{"compound": "Tm5Pt4", "space_group": "#62", "method": "r2SCAN meta-GGA", "g(EF) [per eV per atom]": 0.60}
{"compound": "La3IrIn3Si2", "space_group": "#189", "method": "r2SCAN meta-GGA", "g(EF) [per eV per atom]": 0.27}
{"compound": "MgPt6Sb", "space_group": "P4/mmm", "method": "r2SCAN meta-GGA", "g(EF) [per eV per atom]": 0.53}
{"compound": "Ba2MgRh2", "space_group": "#71", "method": "r2SCAN meta-GGA", "g(EF) [per eV per atom]": 0.34}
{"compound": "Ca2MgPd4Ge3", "space_group": "P-4m2", "method": "r2SCAN meta-GGA", "g(EF) [per eV per atom]": 0.51}
{"compound": "MgPt7As2", "space_group": "#139", "method": "r2SCAN meta-GGA", "g(EF) [per eV per atom]": 0.39}
{"compound": "CoCu", "space_group": "#166", "method": "r2SCAN meta-GGA", "g(EF) [per eV per atom]": 0.46}
{"compound": "Ti12PdAl3", "space_group": "#123", "method": "r2SCAN meta-GGA", "g(EF) [per eV per atom]": 0.99}